{"formula": "Co5Ru", "sg": "Amm2", "xc": "r²SCAN+SOC", "magnetic polarization J (spin only) [T]": 1.64}